Computed values

Task: estimate the DFT-r2SCAN result for BiInK₂Cl₆ in R3.
Answer: static k value 18

Task: estimate the r2SCAN+U and HSE06 result for Mn₃MgCuO₈ in Cm.
Answer: static k value 12

Task: estimate the r2SCAN0 result for Pt₃Ba₄O₉ in P1.
Answer: static k value 13

Task: estimate the DFT-r2SCAN result for RhAg₂RbF₆ in R3̄ (-0.8% biaxial strain parallel to (112̄0)).
Answer: static k value 6